Computed values

crystal  space group  method  result
LiB₇As₂P₆  #111  PBEsol  volume of the unit cell (32 atoms) 413.8 Å³; volume per atom 12.93 Å³
Ga3AlAs3Sb  P3m1  PBEsol  unit cell volume 194.5 Å³; number of formula units Z 1
Gd₂NBi  #129  PBEsol  unit cell volume (Z = 2) 186.3 Å³
IrNi₅  #189  r2SCAN  cell volume V (6 atoms) 67.62 Å³
SrLi₂Pd  #63  SOGGA  unit-cell volume (16 atoms) 362.1 Å³
Ni₆TiSi₃Ge  #38  HSE06  unit-cell volume 261.5 Å³; number of formula units Z 2
Sn3SiO8  Cmmm  PBEsol  conventional cell volume 264.4 Å³; number of formula units Z 2
RbCu₃OSe  #156  PBEsol  unit cell volume 135.4 Å³; number of formula units Z 1
ordered Mg₀.₅Cd₀.₅Te₀.₅S₀.₅  #6  r2SCAN+D3(BJ)  unit cell volume 228.1 Å³; number of atoms in the cell 8; volume per atom 28.52 Å³
SrAlSi₂  #164  r2SCAN  unit cell volume (Z = 2) 183.2 Å³
Mg₃VRh₄  #166  r2SCAN  volume of the conventional unit cell (hexagonal axes) 343.2 Å³; number of atoms in the cell 24
ordered ScMnSi₀.₇₅Ge₀.₂₅  #6  r2SCAN  unit-cell volume 203.6 Å³; number of atoms in the cell 12
Np₂Te₅  #137  PET-OMat-S (machine-learned potential)  cell volume (14 atoms) 414.1 Å³
Cd₂SnGeAs₄  #82  r2SCAN+rVV10  volume of the unit cell 422.9 Å³; number of formula units Z 2
TiGeO4  Cmmm  PET-OMat-S (machine-learned potential)  unit cell volume 123.2 Å³; number of formula units Z 2
Ca₄TiO₅  #82  r2SCAN+U  volume of the unit cell 1046 Å³; number of formula units Z 8; volume per atom 13.07 Å³
LaMnSi₃  #107  PET-OMat-S (machine-learned potential)  volume of the conventional unit cell 175.7 Å³; number of atoms in the cell 10
Cd3HgMgTe5  Cm  PBE  unit cell volume 719.9 Å³; number of atoms in the cell 20
Cs3Rb2AuSb2  R-3m  r2SCAN  unit cell volume (hexagonal axes) 1041 Å³; number of atoms in the cell 24
La2C2I  C2/c  r2SCAN+rVV10  cell volume (Z = 4) 474.6 Å³
geikielite (MgTiO3)  R-3  MS2  cell volume V (hexagonal axes, 30 atoms) 306.0 Å³
Ta₄V₄GaGe₃  #10  r2SCAN  unit cell volume 180.3 Å³; number of atoms in the cell 12
K₂Ge₂Se₃  #12  r2SCAN+rVV10  unit-cell volume 801.6 Å³; number of atoms in the cell 28
orthorhombic PdSn  -  r2SCAN  volume of the conventional unit cell (8 atoms) 156.2 Å³; volume per atom 19.52 Å³
Rh₂GaAl₈  #12  r2SCAN  volume of the conventional unit cell 339.0 Å³; number of atoms in the cell 22
GeSi9  Cm  SCAN  unit cell volume 404.8 Å³; number of atoms in the cell 20
CuHgCdAlTe4  I-4  r2SCAN+rVV10  cell volume (16 atoms) 489.9 Å³
EuSiF6  R-3  PBE  unit cell volume (hexagonal axes, 24 atoms) 407.8 Å³
C11b HfPd₂  -  r2SCAN  unit cell volume (6 atoms) 101.0 Å³
Ti3Ga  Cmcm  r2SCAN  volume of the conventional unit cell (Z = 4) 258.5 Å³
Ga₃PAs₂  #8  LDA  volume of the conventional unit cell (Z = 4) 518.6 Å³
ordered Mg₀.₂₅Cd₀.₂₅Hg₀.₅S  #99  BEEF-vdW  cell volume 170.3 Å³; number of atoms in the cell 8